DFT results

According to r²SCAN-L, Zr2PtAl3 (space group P3m1) has a unit cell volume (Z = 1) of 109.1 Å³. At the r²SCAN+U level, Ca3Co2O5 (space group P2/m) shows a unit cell volume (Z = 1) of 129.6 Å³. According to r2SCAN meta-GGA, CaTeO4 (space group I41/a) has a unit cell volume (Z = 4) of 316.3 Å³. According to revPBE, WO3 (space group P-421m) has a unit cell volume (Z = 4) of 231.7 Å³. At the DFT (PBEsol) level, In3Ga3P2As4 (space group C222) shows a unit cell volume of 586.1 Å³, a number of formula units Z of 2 and a volume per atom of 24.42 Å³. According to PET-MAD-S 1.6 (machine-learned potential), trigonal Te (space group P3221) has a unit cell volume of 109.6 Å³ and a number of atoms in the cell of 3. At the r²SCAN+rVV10 level, C14H8Ag2N8 (space group P-1) shows a unit cell volume (32 atoms) of 346.2 Å³ and a volume per atom of 10.82 Å³. According to DFT (PBEsol), Th31Zr (space group Pm-3m) has a unit cell volume (Z = 1) of 962.2 Å³.